potassium calcium carbonate fluoride in P-6m2, CB electrons / r²SCAN with spin–orbit coupling / Seebeck coefficient at 300 K (doping 1e+18 per cm³): -431 μV/K / Seebeck coefficient at 300 K (doping 1e+19 per cm³): -238 μV/K / Seebeck coefficient at 300 K (doping 1e+20 per cm³): -82 μV/K
sulvanite (Cu3VS4), free holes / r²SCAN with spin–orbit coupling (remark: The undoped crystal's own electrons and holes change the coefficient by 10 μV/K or more up to 10¹⁸ per cm³ at 900 K, and the second set's often at heavier doping and lower temperature too. Those values hang on the gap, and on giving electrons and holes the same relaxation time. r2SCAN usually makes a gap too narrow. HSE06 gives these bands a gap of 2.01 eV) / Seebeck coefficient at 300 K (doping 1e+18 per cm³): 571 μV/K / Seebeck coefficient at 300 K (doping 1e+19 per cm³): 377 μV/K / Seebeck coefficient at 300 K (doping 1e+20 per cm³): 205 μV/K / Seebeck coefficient at 300 K (doping 1e+21 per cm³): 75 μV/K
La2ZnO4 in C2/m, free holes / r²SCAN with spin–orbit coupling / Seebeck coefficient at 300 K (doping 1e+18 per cm³): 714 μV/K / Seebeck coefficient at 300 K (doping 1e+19 per cm³): 516 μV/K / Seebeck coefficient at 300 K (doping 1e+20 per cm³): 320 μV/K / Seebeck coefficient at 300 K (doping 1e+21 per cm³): 139 μV/K
SrGaPO in P63mc, CB electrons / r²SCAN with spin–orbit coupling / Seebeck coefficient at 300 K (doping 1e+18 per cm³): -534 μV/K / Seebeck coefficient at 300 K (doping 1e+19 per cm³): -338 μV/K / Seebeck coefficient at 300 K (doping 1e+20 per cm³): -160 μV/K / Seebeck coefficient at 300 K (doping 1e+21 per cm³): -43 μV/K
litharge (lead(II) oxide), CB electrons / HSE06 with spin–orbit coupling / Seebeck coefficient at 300 K (doping 1e+18 per cm³): -419 μV/K / Seebeck coefficient at 300 K (doping 1e+19 per cm³): -227 μV/K / Seebeck coefficient at 300 K (doping 1e+20 per cm³): -75 μV/K
NaOH·H2O in Pbca, electrons / r²SCAN with spin–orbit coupling / Seebeck coefficient at 300 K (doping 1e+18 per cm³): -404 μV/K / Seebeck coefficient at 300 K (doping 1e+19 per cm³): -213 μV/K / Seebeck coefficient at 300 K (doping 1e+20 per cm³): -68 μV/K
C12H21N2NaS in P-1, free holes / r²SCAN with spin–orbit coupling (remark: The holes are so heavy that they may hop rather than move in bands, which the calculation assumes) / Seebeck coefficient at 300 K (doping 1e+18 per cm³): 686 μV/K / Seebeck coefficient at 300 K (doping 1e+19 per cm³): 488 μV/K / Seebeck coefficient at 300 K (doping 1e+20 per cm³): 287 μV/K / Seebeck coefficient at 300 K (doping 1e+21 per cm³): 67 μV/K
alpha-lithium aluminum hexahydride, CB electrons / r²SCAN with spin–orbit coupling / Seebeck coefficient at 300 K (doping 1e+18 per cm³): -663 μV/K / Seebeck coefficient at 300 K (doping 1e+19 per cm³): -465 μV/K / Seebeck coefficient at 300 K (doping 1e+20 per cm³): -272 μV/K / Seebeck coefficient at 300 K (doping 1e+21 per cm³): -101 μV/K
AgMoO3F in P21/m, holes / HSE06 with spin–orbit coupling / Seebeck coefficient at 300 K (doping 1e+18 per cm³): 754 μV/K / Seebeck coefficient at 300 K (doping 1e+19 per cm³): 556 μV/K / Seebeck coefficient at 300 K (doping 1e+20 per cm³): 358 μV/K / Seebeck coefficient at 300 K (doping 1e+21 per cm³): 172 μV/K
NaCl-type lutetium bismuthide, free holes / r²SCAN with spin–orbit coupling (remark: The undoped crystal's own electrons and holes change the coefficient by 10 μV/K or more up to 10²¹ per cm³ at 300 K, up to 10²¹ at 600 K and up to 10²¹ at 900 K, and the second set's often at heavier doping and lower temperature too. Those values, of which some even have their sign reversed, hang on the overlap, and on giving electrons and holes the same relaxation time. r2SCAN can close a real gap. HSE06 gives these bands no gap) / Seebeck coefficient at 300 K (doping 1e+18 per cm³): -6 μV/K / Seebeck coefficient at 300 K (doping 1e+19 per cm³): -6 μV/K / Seebeck coefficient at 300 K (doping 1e+20 per cm³): -6 μV/K / Seebeck coefficient at 300 K (doping 1e+21 per cm³): -2 μV/K
WC-type niobium nitride in P-6m2, free holes / HSE06 with spin–orbit coupling / Seebeck coefficient at 300 K (doping 1e+18 per cm³): 6 μV/K / Seebeck coefficient at 300 K (doping 1e+19 per cm³): 8 μV/K / Seebeck coefficient at 300 K (doping 1e+20 per cm³): 23 μV/K / Seebeck coefficient at 300 K (doping 1e+21 per cm³): 37 μV/K
PdSiSe3 in C2/m, CB electrons / HSE06 with spin–orbit coupling / Seebeck coefficient at 300 K (doping 1e+18 per cm³): -464 μV/K / Seebeck coefficient at 300 K (doping 1e+19 per cm³): -270 μV/K / Seebeck coefficient at 300 K (doping 1e+20 per cm³): -108 μV/K / Seebeck coefficient at 300 K (doping 1e+21 per cm³): -37 μV/K